At the r2SCAN+rVV10 level, ScRh3(110) grown on hexagonal BN(0001) (remark: this method failed a lab check: work of separation) shows a work of separation of 0.87 J/m². At the r2SCAN+U level, NiSn(BO3)2 (R-3) shows a rms displacement at 298 K (Ni, c) of 0.067 Å, a rms displacement at 298 K (Ni, perpendicular to c) of 0.061 Å, a rms displacement at 298 K (Sn, c) of 0.058 Å, a rms displacement at 298 K (Sn, perpendicular to c) of 0.053 Å, a rms displacement at 298 K (B, c) of 0.072 Å and a rms displacement at 298 K (B, perpendicular to c) of 0.061 Å.